C₁₉H₁₅NO₂S (#2) by r2SCAN+rVV10 → electron density-of-states effective mass 8.3 m_e, electron effective density of states (Nc) at 300 K 6e+20 cm^-3, energy of the next conduction band above the lowest one 0.00 eV, hole mass 4.4 m_e, hole density-of-states effective mass 7.1 m_e, Nv at 300 K 4.8e+20 cm^-3
Co₃Ni₅ (#25) by PBEsol → average volume per atom 10.4 Å3/atom
Y₆ZrO₁₂(101̄1) surface (#148), outermost layer O, subsurface O and Y, from the bulk band edges by HSE06 → CBM depth below vacuum 5.04 eV
Lu₂Si₂O₇ (#96) by r2SCAN → highest lattice vibrational frequency 1084 cm^-1, ωLO,max at Γ 1084 cm^-1, first moment of the normalized phonon density of states 451 cm^-1, TD derived from the average phonon frequency 864 K, largest gap in the phonon spectrum 99 cm^-1, phonon zero-point energy EZP 83.8 meV per atom
cubic FeRh(110)/rhombohedral B₆As(101̄1) interface by r2SCAN+rVV10 → shortest interfacial contact distance 2.27 Å, interface dipole -0.656 eV
Ag₅PS₄Cl₂ (#38), mobile electrons by HSE06 + spin-orbit coupling → Seebeck coefficient (1e+18 cm⁻³ doping, 900 K) -469 μV K⁻¹, Seebeck coefficient (1e+19 cm⁻³ doping, 900 K) -275 μV K⁻¹, Seebeck coefficient (1e+20 cm⁻³ doping, 900 K) -109 μV K⁻¹
Mg4SbAs7 (P1) by PBEsol (remark: doubtful) → average high-frequency dielectric constant 9.963, mean long-wavelength refractive index 3.156
Tl4CrBr7 (C2/m) by r2SCAN+U+rVV10 → net spin moment 0.26 μB/atom
K₂CuCdF₆ (#65) by r2SCAN+U → max. atomic-sphere spin moment ms 0.81 μB
Tm9Fe10Ge10 (Immm) by r2SCAN → crystal density 9.24 g/cm³, signed distance to the hull of all other phases (positive above) 38 meV per atom, D(EF) 0.48 per eV per atom
Zr₂NiSi₂ (#12) by r2SCAN → formation enthalpy -0.96 eV per atom
Sc₃Te₄ (#12) by HSE06 → size of the largest magnetic moment inside any scandium atomic sphere 0.34 μB
Cs₄MoWO₄S₄ (#5) by r2SCAN → highest phonon frequency at q = 0 for the cell used in the calculation 900.7 cm^-1, mixing energy relative to Cs₂MoO₂S₂ and Cs₂WO₂S₂ in the C2/c structure 0.026 meV per atom
C₂H₅KN₃O₄PS (#2) by r2SCAN+rVV10 → electron density-of-states effective mass 5.5 m_e, electron effective density of states (Nc) at 300 K 3.3e+20 cm^-3, energy of the next conduction band above the lowest one 0.34 eV, hole mass 27 m_e, hole density-of-states effective mass 17 m_e, Nv at 300 K 1.7e+21 cm^-3
Zn₄MnO₅ (#156) by r2SCAN+U → E_hull 8 meV per atom, crystal density 5.44 g/cm³
Au₂Ag₂Al (#139) by r2SCAN+SOC → calculated bandgap energy 0.00 eV
Sr₅TeSe₄(310) surface (#87), outermost layer Sr, subsurface Sr₃TeSe₄, from the bulk band edges by r2SCAN+rVV10 → surface ionization energy 4.77 eV
La₆Ti₂O₅S₈ (#11) by r2SCAN → crystal density 5.02 g/cm³
HfTeO5 (C2/c), (10-2) surface by r2SCAN+rVV10 → surface energy σ 1.27 J/m^2
Sr₂Ag₂In (#12) by r2SCAN → resistivity–mean free path product along the worst axis 39.5 ×10⁻¹⁶ Ω m²
Ca2Mg3Pd2 (C2/m) by r2SCAN (remark: metallic, and in good metals electrons carry most of the heat) → Pugh's ductility index (B/G) 2.18, longitudinal speed of sound 4.59 km s⁻¹, vt 2.45 km s⁻¹, Debye-averaged speed of sound 2.74 km s⁻¹, Debye characteristic temperature 287 K, minimum phonon thermal conductivity 0.66 W/(m K)
Cs₂SbOCl₅ (#107) by HSE06 → formation enthalpy -1.39 eV per atom
SrZn4 (Cmcm) by r2SCAN (remark: metallic, and in good metals electrons carry most of the heat) → Pugh's ductility index (B/G) 2.28, longitudinal speed of sound 3.90 km s⁻¹, vt 2.05 km s⁻¹, Debye-averaged speed of sound 2.29 km s⁻¹, Debye characteristic temperature 251 K, minimum phonon thermal conductivity 0.60 W/(m K)
Fe₃Al₃Si (#166) by PET-OMat-S (machine-learned potential) → average volume per atom 12.7 Å3/atom
Pd₂PtAg (#166) by r2SCAN → interband contribution to ε2 at 3 eV 11, interband contribution to ε2 at 5 eV 4.5
ZrNbSi₂ (#187), P = 5 GPa by HSE06 → calculated bandgap energy 0.00 eV
BN (F-43m), Ni on B's site by the study of a defect (r2SCAN, along one configuration coordinate) → defect luminescence FWHM at 300 K 0.56 eV, defect Huang-Rhys factor S 4.0
monoclinic ZrO2 (P21/c), C on O's site next to Mg on Zr's site by PBE0 → charge-state transition level (4+/2+) referenced to the VBM 2.96 eV, charge-state transition level (2+/0) referenced to the VBM 3.95 eV, charge-state transition level (0/2-) referenced to the VBM 4.03 eV, charge-state transition level (2-/4-) referenced to the VBM 4.12 eV
Y₂Pd₂Ag₃ (#12) by r2SCAN → interband contribution to ε2 at 0.5 eV 50, interband contribution to ε2 at 0.75 eV 38, interband contribution to ε2 at 1 eV 30, interband contribution to ε2 at 1.25 eV 23, interband contribution to ε2 at 1.5 eV 18, interband contribution to ε2 at 2 eV 12
Fe2HfGe (Fm-3m) by r2SCAN → C11 324 GPa, C12 69.4 GPa, C44 120 GPa
K₂SiO₂S (#2) by r2SCAN → calculated smallest direct gap 4.19 eV
InGaAl₄N₅As (#8) by PBEsol → mean density of states in a window of roughly ±0.4 eV centred on EF 0.081 states/eV per atom, arithmetic mean of the Voigt and Reuss shear moduli 65.30 GPa, modulus of elasticity (Hill average) 170.6 GPa, highest phonon frequency at q = 0 for the cell used in the calculation 740.4 cm^-1, mixing energy relative to Ga₂Al₄N₅As and In₂Al₄N₅As in the Cm structure -13.00 meV per atom, Poisson's ratio νH in the Hill approximation 0.306